{"formula": "orthorhombic Cs₂FeCrS₄", "sg": "Fddd, orthorhombic", "xc": "r²SCAN+rVV10", "gap slope with pressure [meV/GPa]": -24.5, "calculated gap slope with log volume [eV]": 0.48, "calculated least direct gap slope with log volume [eV]": 0.94, "log moment slope with log volume": 0.32, "hydrostatic bulk modulus [GPa]": 19.7}
{"formula": "tetragonal EuIr₄In₂Ge₄", "sg": "I4̄2m, tetragonal", "xc": "DFT (r2SCAN)", "gap slope with pressure [meV/GPa]": 3.0, "calculated gap slope with log volume [eV]": -0.45, "calculated least direct gap slope with log volume [eV]": -0.06, "log moment slope with log volume": 0.04, "hydrostatic bulk modulus [GPa]": 148}
{"formula": "Rb2MgHgF6", "sg": "Fm-3m", "xc": "DFT (r2SCAN)", "gap slope with pressure [meV/GPa]": 40.7, "calculated gap slope with log volume [eV]": -2.77, "calculated least direct gap slope with log volume [eV]": -2.77, "hydrostatic bulk modulus [GPa]": 68.0}
{"formula": "C12H20N14Ni", "sg": "P-1", "xc": "r²SCAN+rVV10", "gap slope with pressure [meV/GPa]": -85.8, "calculated gap slope with log volume [eV]": 1.55, "calculated least direct gap slope with log volume [eV]": 1.55, "hydrostatic bulk modulus [GPa]": 18.1}